First-principles data

DFT-r2SCAN predicts that the (001) surface of KSrNb2O6F (Immm) (ending in K over 2 O, from the bulk band edges) has a surface ionization potential of 4.71 eV.

DFT-HSE06 gives the (010) surface of Ga2 Ge2 O7 (P21/c) (terminated by O over O and Ga, from the bulk band edges) a surface ionization potential of 9.09 eV.

DFT-r2SCAN predicts that the (31-1) surface of potassium thallium oxide (KTlO) (C2/m) (terminated by KTlO over KTlO, from the bulk band edges) has a surface ionization potential of 3.40 eV.

DFT-HSE06 gives the (110) surface of indium molybdenum oxide (In2MoO6) (P42/mnm) (terminated by O over 2 O, from the bulk band edges) a surface ionization potential of 8.27 eV.

r2SCAN+rVV10 gives the (0001) surface of TlBiSe2 (R-3m) a surface ionization potential of 4.31 eV.

DFT-HSE06 gives the (201) surface of rynersonite (calcium metatantalate) (terminated by 2 O over 2 O and Ca, from the bulk band edges) a surface ionization potential of 7.55 eV.

DFT-HSE06 predicts that the (010) surface of NaAl5Ti2O12 (Pbam) (ending in half a plane of NaAl over O, from the bulk band edges) has a surface ionization potential of 6.91 eV.

DFT-HSE06 predicts that the (011) surface of rubidium cadmium tribromide (Pnma) (terminated by Br over Cd, from the bulk band edges) has a surface ionization potential of 7.40 eV.

DFT-r2SCAN gives the (10-10) surface of 2H-YCuO2 a surface ionization potential of 4.85 eV.

DFT-HSE06 gives the (010) surface of Cu2SiTe3 (Cc) (12.5 Å film) a surface ionization potential of 5.42 eV.

DFT-HSE06 gives the (11-24) surface of KZnAs (P63/mmc) (ending in KZnAs over KZnAs, from the bulk band edges) a surface ionization potential of 3.76 eV.

DFT-HSE06 gives the (110) surface of cubic barium yttrium tantalate (terminated by 2 O over Ba2YTaO2, from the bulk band edges) a surface ionization potential of 6.59 eV.

DFT-HSE06 gives the (11-20) surface of C4 Si1 Ta2 Zr1 (P3m1) (6.7 Å thin film) (remark: doubtful: this k-mesh is coarse for a metal) a surface ionization potential of 4.06 eV.

r2SCAN+rVV10 gives the (101) surface of orthorhombic indium(II) sulfide a surface ionization potential of 5.46 eV.

DFT-HSE06 predicts that the (110) surface of lanthanum gold antimonide (La3Au3Sb4) (I-43d) (terminated by half a plane of Sb over LaAu, from the bulk band edges) has a surface ionization potential of 4.93 eV.

DFT-HSE06 gives the (100) surface of digold sulfide (Pn-3m) (terminated by half a plane of Au over S, from the bulk band edges) a surface ionization potential of 6.97 eV.